According to r2SCAN, for the best-conducting or the mean polarisation, BaZnSn (P63/mmc) (remark: above a zero of ε1 at 0.31 eV that is too damped to count) has a lowest plasmon energy (best-conducting or mean polarization) of 10.19 eV.

At the r2SCAN, for the best-conducting or the mean polarisation level, CHf4O (P2_1/c) (remark: above a zero of ε1 at 2.02 eV that is too damped to count) shows a lowest plasmon energy (best-conducting or mean polarization) of 17.08 eV.

According to r2SCAN, for the best-conducting or the mean polarisation, Cu7Ge2 (P-62m) has a lowest plasmon energy (best-conducting or mean polarization) of 14.85 eV.

According to r2SCAN+rVV10, for the best-conducting or the mean polarisation, Cu3Ge4HgLi8 (P-43m) has a lowest plasmon energy (best-conducting or mean polarization) of 2.07 eV.

According to r2SCAN+rVV10, for the best-conducting or the mean polarisation, BiThTe (P4/nmm) (remark: above a zero of ε1 at 1.62 eV that is too damped to count) has a lowest plasmon energy (best-conducting or mean polarization) of 15.70 eV.

According to r2SCAN, for the best-conducting or the mean polarisation, Ti2SbP (P63/mmc) (remark: above a zero of ε1 at 0.32 eV that is too damped to count) has a lowest plasmon energy (best-conducting or mean polarization) of 18.82 eV.

According to r2SCAN, for the best-conducting or the mean polarisation, NbO4Ti (Cmmm) has a lowest plasmon energy (best-conducting or mean polarization) of 1.67 eV.